melt-quenched amorphous As0.34Te0.66 was studied in r²SCAN+rVV10 (remark: a learned potential made the glass), where its vibrational entropy at 300 K equals 5.77 k_B per atom and its zero-point energy equals 19.7 meV/atom. Within r²SCAN+rVV10, melt-quenched amorphous As0.33Se0.28S0.39 (remark: a learned potential made the glass) is found to have a vibrational entropy at 300 K of 4.50 k_B per atom and a zero-point energy of 33.1 meV/atom. melt-quenched amorphous AlSiOxNy (Al:Si = 60:40, O:N = 73:27) was studied in r²SCAN+rVV10 (remark: a learned potential made the glass), where its vibrational entropy at 300 K equals 1.50 k_B per atom and its zero-point energy equals 98.6 meV/atom. amorphous C93H7 at 2.508 g/cm³ was studied in r²SCAN+rVV10 (remark: a learned potential made the glass), where its vibrational entropy at 300 K equals 0.585 k_B per atom and its zero-point energy equals 175 meV/atom. Within r²SCAN+rVV10, melt-quenched amorphous Ge0.08Sb0.09Te0.83 (remark: a learned potential made the glass) is found to have a vibrational entropy at 300 K of 6.10 k_B per atom and a zero-point energy of 17.1 meV/atom. melt-quenched amorphous N0.55Si0.45 (mass density 3.016 g cm⁻³) was studied in r²SCAN+rVV10 (remark: a learned potential made the glass), where its vibrational entropy at 300 K equals 1.23 k_B per atom and its zero-point energy equals 108 meV/atom. Within r²SCAN+rVV10, melt-quenched amorphous B-Si (50 at.% Si, balance B, mass density 2.318 g cm⁻³) (remark: a learned potential made the glass) is found to have a vibrational entropy at 300 K of 1.76 k_B per atom and a zero-point energy of 84.6 meV/atom. Within r²SCAN, amorphous W76Si24 (remark: a learned potential made the glass) is found to have a vibrational entropy at 300 K of 4.03 k_B per atom and a zero-point energy of 34.4 meV/atom. amorphous In83Sn17 oxide was studied in r²SCAN+rVV10 (remark: a learned potential made the glass), where its vibrational entropy at 300 K equals 2.65 k_B per atom and its zero-point energy equals 61.4 meV/atom. Within r²SCAN, a-Pd0.8Si0.2 (remark: a learned potential made the glass) is found to have a vibrational entropy at 300 K of 4.33 k_B per atom and a zero-point energy of 30.5 meV/atom. Within r²SCAN+rVV10, melt-quenched amorphous HfAlOxNy (Hf:Al = 64:36, O:N = 79:21) (remark: a learned potential made the glass) is found to have a vibrational entropy at 300 K of 2.19 k_B per atom and a zero-point energy of 75.3 meV/atom. melt-quenched amorphous Ge0.31Si0.27B0.23P0.19O1.98 was studied in r²SCAN+rVV10 (remark: a learned potential made the glass; the cells have voids), where its vibrational entropy at 300 K equals 1.86 k_B per atom and its zero-point energy equals 102 meV/atom. melt-quenched amorphous Ge0.13Sb0.15Te0.48Se0.24 was studied in r²SCAN+rVV10 (remark: a learned potential made the glass), where its vibrational entropy at 300 K equals 5.65 k_B per atom and its zero-point energy equals 20.7 meV/atom. Within r²SCAN+rVV10, melt-quenched amorphous Ti0.54Nb0.4Hf0.06O2.2 (remark: a learned potential made the glass) is found to have a vibrational entropy at 300 K of 2.18 k_B per atom and a zero-point energy of 73.3 meV/atom. Within r²SCAN+rVV10, In₁₉Sn₁₃.₁Ge₄.₄O₆₃.₅ glass (remark: a learned potential made the glass) is found to have a vibrational entropy at 300 K of 2.49 k_B per atom and a zero-point energy of 66.3 meV/atom. Within r²SCAN, a-Fe0.57Hf0.13Zr0.1B0.2 (remark: a learned potential made the glass) is found to have a vibrational entropy at 300 K of 3.38 k_B per atom and a zero-point energy of 45.1 meV/atom. Within r²SCAN+rVV10, amorphous Ge46Si15Se34Te5 (remark: a learned potential made the glass) is found to have a vibrational entropy at 300 K of 4.33 k_B per atom and a zero-point energy of 32.9 meV/atom. amorphous Si85B15 oxide was studied in r²SCAN+rVV10 (remark: a learned potential made the glass), where its vibrational entropy at 300 K equals 1.67 k_B per atom and its zero-point energy equals 108 meV/atom. Within r²SCAN+rVV10, melt-quenched amorphous Hf0.8Ta0.15La0.05O2.05 (remark: a learned potential made the glass) is found to have a vibrational entropy at 300 K of 2.47 k_B per atom and a zero-point energy of 67.8 meV/atom. Within r²SCAN+rVV10, amorphous Ta92Nb8 oxide (remark: a learned potential made the glass) is found to have a vibrational entropy at 300 K of 2.44 k_B per atom and a zero-point energy of 71.8 meV/atom. amorphous Sb30Ge26Se44 was studied in r²SCAN+rVV10 (remark: a learned potential made the glass), where its vibrational entropy at 300 K equals 5.12 k_B per atom and its zero-point energy equals 24.1 meV/atom. Within r²SCAN+rVV10, melt-quenched amorphous Al0.53Si0.47O1.735 (remark: a learned potential made the glass) is found to have a vibrational entropy at 300 K of 1.67 k_B per atom and a zero-point energy of 97.7 meV/atom. Within r²SCAN+rVV10, melt-quenched amorphous HfAlSiOxNy (Hf:Al:Si = 70:25:5, O:N = 50:50) (remark: a learned potential made the glass) is found to have a vibrational entropy at 300 K of 2.26 k_B per atom and a zero-point energy of 75.0 meV/atom. Within r²SCAN+rVV10, melt-quenched amorphous Sn0.14As0.05Te0.09Se0.72 (remark: a learned potential made the glass) is found to have a vibrational entropy at 300 K of 5.38 k_B per atom and a zero-point energy of 23.5 meV/atom.